1. inverse perovskite rubidium auride oxide, conduction electrons: r2SCAN+SOC (remark: The undoped crystal's own electrons and holes change the coefficient by 10 μV/K or more up to 10¹⁸ per cm³ at 300 K, up to 10²⁰ at 600 K and up to 10²⁰ at 900 K, and the second set's often at heavier doping and lower temperature too. Those values hang on the gap, and on giving electrons and holes the same relaxation time. r2SCAN usually makes a gap too narrow. HSE06 gives these bands a gap of 0.94 eV) S (600 K, doping 1e+18 cm⁻³) -98 μV K⁻¹, S (600 K, doping 1e+19 cm⁻³) -121 μV K⁻¹, S (600 K, doping 1e+20 cm⁻³) -164 μV K⁻¹, S (600 K, doping 1e+21 cm⁻³) -62 μV K⁻¹
2. Y8ZnTe4S3 in No. 166: r2SCAN+rVV10 dNN(Y–S) 2.77 Å, dNN(Y–Zn) 2.79 Å, dNN(Y–Te) 3.09 Å